| formula | symmetry | method | result |
|---|---|---|---|
| Heusler TmAu₂In | Fm3̄m | r2SCAN | shear modulus 24.6 GPa; Young's modulus 68.5 GPa; Poisson ratio 0.39; density 13.8 g/cm³; hydrostatic bulk modulus 108 GPa; universal anisotropy index 2.2 |
| Zr₅Mn₄Ni | P4/mmm | r2SCAN | shear modulus 46.6 GPa; Young's modulus 120 GPa; Poisson ratio 0.28; density 6.65 g/cm³; hydrostatic bulk modulus 91.6 GPa; universal anisotropy index 0.68 |
| Mn₂Al₁₃ | P1̄ | r2SCAN | shear modulus 44 GPa; Young's modulus 112 GPa |
| RbTi₂OSe₂ | P4/mmm | r2SCAN | shear modulus 35 GPa; Young's modulus 86 GPa |
| Pr₂Co₂I | P6₃/mmc | r2SCAN+rVV10 | shear modulus 28.3 GPa; Young's modulus 73.1 GPa; Poisson ratio 0.29; density 6.95 g/cm³; hydrostatic bulk modulus 58.3 GPa; universal anisotropy index 0.19 |
| WSi | P2₁3 | r2SCAN | shear modulus 143 GPa; Young's modulus 359 GPa; Poisson ratio 0.26; density 12.3 g/cm³; hydrostatic bulk modulus 249 GPa; universal anisotropy index 0.00 |
| Lu₂Pd₂In | P4/mbm | r2SCAN | shear modulus 37.5 GPa; Young's modulus 100 GPa; Poisson ratio 0.33; density 10.8 g/cm³; hydrostatic bulk modulus 100 GPa; universal anisotropy index 0.33 |
| DyMn₆Sn₆ | P6/mmm | r2SCAN | shear modulus 49.6 GPa; Young's modulus 119 GPa; Poisson ratio 0.19; density 7.97 g/cm³; hydrostatic bulk modulus 63.5 GPa; universal anisotropy index 0.11 |